1. La2RhN3 in Immm: DFT-r2SCAN intrinsic resistivity at 300 K 18 uOhm cm